DFT results

6H-strontium manganese trioxide / r²SCAN+SOC / MAE per unit volume: -0.12 MJ/m³ / MCA energy: -0.044 meV per magnetic atom
FeIr [I41/amd, tetragonal] / r²SCAN+SOC / MAE per unit volume: 8.60 MJ/m³ / MCA energy: 1.4 meV per magnetic atom
Sc3FeAl3Ge2 [P-62m, hexagonal] / r²SCAN+SOC / MAE per unit volume: 0.054 MJ/m³ / MCA energy: 0.051 meV per magnetic atom
FePdPt2 [P4/mmm] / r²SCAN+SOC / MAE per unit volume: 11.2 MJ/m³ / MCA energy: 4.0 meV per magnetic atom / magnetic anisotropy field HK: 34 T / magnetic hardness parameter κ: 4.52 / theoretical maximum energy product: 136 kJ/m³ / total spin magnetisation (μ₀M_spin): 0.83 T
SrFePtO6 [P312, trigonal] / r²SCAN+SOC / MAE per unit volume: -8.68 MJ/m³ / MCA energy: -6.5 meV per magnetic atom
Cd2Mn2O7 [P-1, triclinic] / r²SCAN+SOC / MAE per unit volume: 0.064 MJ/m³ / MCA energy: 0.027 meV per magnetic atom
V8MoCr2 [C2/m, monoclinic] / r²SCAN+SOC / MAE per unit volume: 0.029 MJ/m³ / MCA energy: 0.0044 meV per magnetic atom
Mg3Fe2O5 [P-1] / r²SCAN+SOC / MAE per unit volume: 0.20 MJ/m³ / MCA energy: 0.061 meV per magnetic atom
Sr3Fe2MoO9 [P-3m1, trigonal] / r²SCAN+SOC / MAE per unit volume: 0.031 MJ/m³
TaMnB4 [P6/mmm, hexagonal] / r²SCAN+SOC / MAE per unit volume: -1.71 MJ/m³ / MCA energy: -0.55 meV per magnetic atom / total spin magnetisation (μ₀M_spin): 0.66 T
FrVI3 [P63/mmc] / r²SCAN+SOC / MAE per unit volume: -0.21 MJ/m³ / MCA energy: -0.26 meV per magnetic atom
Sr2NiRh [Amm2, orthorhombic] / r²SCAN+SOC / MAE per unit volume: 0.16 MJ/m³ / MCA energy: 0.054 meV per magnetic atom
NbVPd2 [P4/mmm, tetragonal] / r²SCAN+SOC / MAE per unit volume: 0.31 MJ/m³ / MCA energy: 0.12 meV per magnetic atom
LaCr2C2 [Fddd, orthorhombic] / r²SCAN+SOC / MAE per unit volume: 0.24 MJ/m³ / MCA energy: 0.050 meV per magnetic atom
Fe3Pd12Ga [P4/mmm, tetragonal] / r²SCAN+SOC / MAE per unit volume: -0.12 MJ/m³ / total spin magnetisation (μ₀M_spin): 0.68 T
V4Pd5Pt4 [I4/m, tetragonal] / r²SCAN+SOC / MAE per unit volume: -2.40 MJ/m³ / MCA energy: -0.71 meV per magnetic atom
Mn2CrTe6 [P-31m] / r²SCAN+SOC / MAE per unit volume: 0.53 MJ/m³ / MCA energy: 0.26 meV per magnetic atom
Ca2FePt4Ge3 [P-4m2, tetragonal] / r²SCAN+SOC / MAE per unit volume: -3.18 MJ/m³ / MCA energy: -3.6 meV per magnetic atom / total spin magnetisation (μ₀M_spin): 0.18 T
AgMn2Se4 [P2/m, monoclinic] / r²SCAN+SOC / MAE per unit volume: 0.42 MJ/m³ / MCA energy: 0.20 meV per magnetic atom / magnetic anisotropy field HK: 2.0 T / magnetic hardness parameter κ: 1.35 / theoretical maximum energy product: 57 kJ/m³ / total spin magnetisation (μ₀M_spin): 0.53 T
BaOsCl6 [R-3m, rhombohedral] / r²SCAN+SOC (remark: may be wrong, to judge by measurements) / MAE per unit volume: -60.1 MJ/m³ / MCA energy: -76 meV per magnetic atom
NiPt6Al2 [Fmmm, orthorhombic] / r²SCAN+SOC / MAE per unit volume: 0.44 MJ/m³ / MCA energy: 0.35 meV per magnetic atom
Ba2SrF8 [C2/m, monoclinic] / r²SCAN+SOC / MAE per unit volume: 0.037 MJ/m³ / MCA energy: 0.010 meV per magnetic atom
MnAu2Zn5 [I4/mmm, tetragonal] / r²SCAN+SOC / MAE per unit volume: 0.32 MJ/m³ / MCA energy: 0.24 meV per magnetic atom
MgMn2S4 [P2/m] / r²SCAN+SOC / MAE per unit volume: 0.23 MJ/m³ / MCA energy: 0.092 meV per magnetic atom